Calculated properties

Formula, Symmetry, Method, Remark, Result
t-HfO2, -, r²SCAN with HSE06 band edges, -, p type limit above valence band 1.93 eV
Ag3P11, Cm, r²SCAN with HSE06 band edges, -, p type limit above valence band -0.34 eV
InGa3N4, Cm, r²SCAN with HSE06 band edges, -, p type limit above valence band 0.41 eV; n type limit below conduction band -1.43 eV
MgTa2O6, Pbcn, r²SCAN with HSE06 band edges, -, p type limit above valence band 2.13 eV
AgCuZnSnTe4, I-4, r²SCAN+rVV10 with HSE06 band edges, only lower bounds, p type limit above valence band -0.13 eV; n type limit below conduction band 0.15 eV
Cd2GeSiP4, I-4, r²SCAN with HSE06 band edges, -, p type limit above valence band 0.01 eV; n type limit below conduction band 0.27 eV
SrMgB2O5, P21/c, r²SCAN with HSE06 band edges, only lower bounds, p type limit above valence band 0.83 eV; n type limit below conduction band 1.14 eV
La2SiO5, C2/c, r²SCAN with HSE06 band edges, only lower bounds, p type limit above valence band 1.37 eV; n type limit below conduction band 0.82 eV
SrWON2, P1, r²SCAN with HSE06 band edges, -, p type limit above valence band 1.11 eV; n type limit below conduction band -0.09 eV
Cd2TeSe, P-4m2, r²SCAN+rVV10 with HSE06 band edges, -, p type limit above valence band -0.19 eV; n type limit below conduction band -0.69 eV
Ba3CdTa2O9, P-3m1, r²SCAN with HSE06 band edges, -, p type limit above valence band 1.75 eV; n type limit below conduction band 1.35 eV
smithsonite (ZnCO3), R-3c, r²SCAN with HSE06 band edges, only lower bounds, p type limit above valence band 0.72 eV; n type limit below conduction band 1.74 eV
LaCuS2, P21/c, r²SCAN with HSE06 band edges, -, p type limit above valence band 0.03 eV; n type limit below conduction band 1.08 eV
Rh2O3, Pbcn, r²SCAN with HSE06 band edges, -, p type limit above valence band -0.97 eV; n type limit below conduction band 0.26 eV
double perovskite Sr2YTaO6, -, r²SCAN with HSE06 band edges, only lower bounds, p type limit above valence band 1.56 eV